DFT results

compound	symmetry	theory	result
Cu$_{2}$Se$_{3}$O$_{6}$	P$\bar{1}$	r2SCAN+rVV10	electrons per atom (filled shells, Cu 3d) 9.3; band centre from the valence band top (filled shells, Cu 3d) -2.06 eV; electrons per atom (filled shells, Se 4p) 2.6; band centre from the valence band top (filled shells, Se 4p) -5.08 eV; electrons per atom (filled shells, O 2p) 4.7; band centre from the valence band top (filled shells, O 2p) -4.69 eV
CaCu$_{4}$Si$_{2}$	Cmmm	DFT (r2SCAN)	electrons per atom (filled shells, Cu 3d) 9.7; band centre from the Fermi level (filled shells, Cu 3d) -3.39 eV; electrons per atom (filled shells, Si 3p) 3.6; band centre from the Fermi level (filled shells, Si 3p) -3.44 eV